Simulation summary

- cubic perovskite BaRuO$_3$ [No. 221]: r²SCAN bulk modulus B 176 GPa
- Li4PTe [P-1]: r²SCAN m*$_{DOS}$ (electrons) 1.9 m_0, effective conduction band density of states (300 K) 6.4e+19 cm^-3, gap to the next-higher conduction band 0.27 eV, hole mass 1.1 m_0, hole DOS effective mass 2.5 m_0, valence-band effective DOS at 300 K 1e+20 cm^-3
- GeAsTe$_2$ [No. 123], point defect S$_\text{i}$: r2SCAN+rVV10 relaxation volume Ω$_{rel}$ of an interstitial sulfur atom 110.4 Å3, total magnetic moment of the cell with one extra S atom relative to the pristine cell 0.00 μ_B
- monoclinic ZrO$_2$, interstitial Ru (Ru$_\text{i}$) diffusion, q=+1, unpaired electrons: 1: HSE (remark: this method missed its lab check) diffusion barrier in the (1 0 0) plane 3.03 eV
- AuCrSnSe$_3$ [No. 63]: r2SCAN + SOC μ$_{orb}$ of Cr (spins ∥ b) -0.011 μ_B
- C4H2Cl2N2 [P21/c]: r2SCAN+rVV10 Bader partial charge averaged over C sites 0.66 e, Bader partial charge averaged over H sites 0.14 e, Bader partial charge averaged over N sites -1.26 e, Bader partial charge averaged over Cl sites -0.20 e
- In2Ga3BAs6 [Pmm2]: vdW-DF3-opt2 V/N 23 Å³/atom
- Sc$_3$Pt$_2$ [No. 164]: r2SCAN+rVV10 shear modulus of elasticity 50 GPa, Young's modulus of elasticity 131 GPa